{"formula": "Bi12Pt4Sr", "sg": "Im-3", "xc": "r2SCAN+rVV10", "absorption of a small sphere in water (400 to 700 nm) [μm²/μm³]": 15, "absorption of a small sphere in water (700 to 1350 nm) [μm²/μm³]": 4.3}
{"formula": "Rh6MgGeAs3", "sg": "P-6m2", "xc": "DFT (r2SCAN)", "absorption of a small sphere in water (400 to 700 nm) [μm²/μm³]": 13, "absorption of a small sphere in water (700 to 1350 nm) [μm²/μm³]": 5.0}
{"formula": "L12 triiron aluminide", "sg": "Pm-3m", "xc": "DFT (r2SCAN)", "absorption of a small sphere in water (400 to 700 nm) [μm²/μm³]": 15, "absorption of a small sphere in water (700 to 1350 nm) [μm²/μm³]": 3.2}
{"formula": "ZnMn7N2", "sg": "P4/mmm", "xc": "DFT (r2SCAN)", "absorption of a small sphere in water (400 to 700 nm) [μm²/μm³]": 14, "absorption of a small sphere in water (700 to 1350 nm) [μm²/μm³]": 4.8}
{"formula": "CaLa2YSe4", "sg": "P2/m", "xc": "r2SCAN+rVV10", "absorption of a small sphere in water (400 to 700 nm) [μm²/μm³]": 23, "absorption of a small sphere in water (700 to 1350 nm) [μm²/μm³]": 28}
{"formula": "Zn3SrGe2", "sg": "C2/m", "xc": "DFT (r2SCAN)", "absorption of a small sphere in water (400 to 700 nm) [μm²/μm³]": 9.5, "absorption of a small sphere in water (700 to 1350 nm) [μm²/μm³]": 4.0}
{"formula": "MgAl2Si2", "sg": "P-3m1", "xc": "DFT (r2SCAN)", "absorption of a small sphere in water (400 to 700 nm) [μm²/μm³]": 3.2, "absorption of a small sphere in water (700 to 1350 nm) [μm²/μm³]": 0.36}
{"formula": "InPd5Sc6", "sg": "Immm", "xc": "DFT (r2SCAN)", "absorption of a small sphere in water (400 to 700 nm) [μm²/μm³]": 27, "absorption of a small sphere in water (700 to 1350 nm) [μm²/μm³]": 8.2}
{"formula": "Au4BaGe2", "sg": "C2/m", "xc": "DFT (r2SCAN)", "absorption of a small sphere in water (400 to 700 nm) [μm²/μm³]": 17, "absorption of a small sphere in water (700 to 1350 nm) [μm²/μm³]": 5.5}
{"formula": "AlZn3Nb2", "sg": "R-3m", "xc": "DFT (r2SCAN)", "absorption of a small sphere in water (400 to 700 nm) [μm²/μm³]": 12, "absorption of a small sphere in water (700 to 1350 nm) [μm²/μm³]": 5.2}
{"formula": "Pd2LaSr", "sg": "Amm2", "xc": "DFT (r2SCAN)", "absorption of a small sphere in water (400 to 700 nm) [μm²/μm³]": 19, "absorption of a small sphere in water (700 to 1350 nm) [μm²/μm³]": 7.9}
{"formula": "Cr4LaN4", "sg": "I4/m", "xc": "DFT (r2SCAN)", "absorption of a small sphere in water (400 to 700 nm) [μm²/μm³]": 16, "absorption of a small sphere in water (700 to 1350 nm) [μm²/μm³]": 4.7}
{"formula": "W2TiB2", "sg": "P4/mbm", "xc": "DFT (r2SCAN)", "absorption of a small sphere in water (400 to 700 nm) [μm²/μm³]": 12, "absorption of a small sphere in water (700 to 1350 nm) [μm²/μm³]": 3.8}
{"formula": "TiZr3N4", "sg": "R-3m", "xc": "DFT (r2SCAN)", "absorption of a small sphere in water (400 to 700 nm) [μm²/μm³]": 61, "absorption of a small sphere in water (700 to 1350 nm) [μm²/μm³]": 0.93}
{"formula": "Pr4As3", "sg": "I-43d", "xc": "r2SCAN+rVV10", "absorption of a small sphere in water (400 to 700 nm) [μm²/μm³]": 15, "absorption of a small sphere in water (700 to 1350 nm) [μm²/μm³]": 9.0}
{"formula": "Zn4Ni5Fe", "sg": "P4/mmm", "xc": "DFT (r2SCAN)", "absorption of a small sphere in water (400 to 700 nm) [μm²/μm³]": 21, "absorption of a small sphere in water (700 to 1350 nm) [μm²/μm³]": 4.7}
{"formula": "Zn11MgY", "sg": "C2/m", "xc": "DFT (r2SCAN)", "absorption of a small sphere in water (400 to 700 nm) [μm²/μm³]": 8.4, "absorption of a small sphere in water (700 to 1350 nm) [μm²/μm³]": 3.4}
{"formula": "Cr2MnBiO8", "sg": "Cmmm", "xc": "r2SCAN+U", "absorption of a small sphere in water (400 to 700 nm) [μm²/μm³]": 6.5, "absorption of a small sphere in water (700 to 1350 nm) [μm²/μm³]": 2.8}
{"formula": "Sr2Pd4ZnSn3", "sg": "P-4m2", "xc": "DFT (r2SCAN)", "absorption of a small sphere in water (400 to 700 nm) [μm²/μm³]": 35, "absorption of a small sphere in water (700 to 1350 nm) [μm²/μm³]": 5.2}
{"formula": "SrPtSbO6", "sg": "P312", "xc": "DFT (r2SCAN)", "absorption of a small sphere in water (400 to 700 nm) [μm²/μm³]": 3.0, "absorption of a small sphere in water (700 to 1350 nm) [μm²/μm³]": 4.5}
{"formula": "Ni2PrSi2", "sg": "I4/mmm", "xc": "DFT (r2SCAN)", "absorption of a small sphere in water (400 to 700 nm) [μm²/μm³]": 20, "absorption of a small sphere in water (700 to 1350 nm) [μm²/μm³]": 9.0}
{"formula": "AuPb2", "sg": "I4/mcm", "xc": "DFT (r2SCAN)", "absorption of a small sphere in water (400 to 700 nm) [μm²/μm³]": 10, "absorption of a small sphere in water (700 to 1350 nm) [μm²/μm³]": 3.2}
{"formula": "YHf4Ru5", "sg": "P4/mmm", "xc": "DFT (r2SCAN)", "absorption of a small sphere in water (400 to 700 nm) [μm²/μm³]": 12, "absorption of a small sphere in water (700 to 1350 nm) [μm²/μm³]": 4.4}
{"formula": "Sn12InAu4", "sg": "Im-3", "xc": "DFT (r2SCAN)", "absorption of a small sphere in water (400 to 700 nm) [μm²/μm³]": 9.4, "absorption of a small sphere in water (700 to 1350 nm) [μm²/μm³]": 2.8}
{"formula": "PtScCa", "sg": "P4/nmm", "xc": "DFT (r2SCAN)", "absorption of a small sphere in water (400 to 700 nm) [μm²/μm³]": 30, "absorption of a small sphere in water (700 to 1350 nm) [μm²/μm³]": 6.8}
{"formula": "CuAcO3", "sg": "Pm-3m", "xc": "DFT (r2SCAN)", "absorption of a small sphere in water (400 to 700 nm) [μm²/μm³]": 41, "absorption of a small sphere in water (700 to 1350 nm) [μm²/μm³]": 7.4}
{"formula": "Al2Cu3Ni", "sg": "Cmmm", "xc": "DFT (r2SCAN)", "absorption of a small sphere in water (400 to 700 nm) [μm²/μm³]": 19, "absorption of a small sphere in water (700 to 1350 nm) [μm²/μm³]": 5.7}
{"formula": "Ti2AsTe2", "sg": "R-3m", "xc": "r2SCAN+rVV10", "absorption of a small sphere in water (400 to 700 nm) [μm²/μm³]": 12, "absorption of a small sphere in water (700 to 1350 nm) [μm²/μm³]": 5.5}
{"formula": "InGaSn", "sg": "Fmmm", "xc": "DFT (r2SCAN)", "absorption of a small sphere in water (400 to 700 nm) [μm²/μm³]": 3.7, "absorption of a small sphere in water (700 to 1350 nm) [μm²/μm³]": 1.1}
{"formula": "Pd7As2Se2", "sg": "C2/m", "xc": "DFT (r2SCAN)", "absorption of a small sphere in water (400 to 700 nm) [μm²/μm³]": 19, "absorption of a small sphere in water (700 to 1350 nm) [μm²/μm³]": 5.5}
{"formula": "Pt9YCa2", "sg": "R-3m", "xc": "DFT (r2SCAN)", "absorption of a small sphere in water (400 to 700 nm) [μm²/μm³]": 16, "absorption of a small sphere in water (700 to 1350 nm) [μm²/μm³]": 4.1}
{"formula": "Pt2Y3", "sg": "R-3", "xc": "DFT (r2SCAN)", "absorption of a small sphere in water (400 to 700 nm) [μm²/μm³]": 24, "absorption of a small sphere in water (700 to 1350 nm) [μm²/μm³]": 5.6}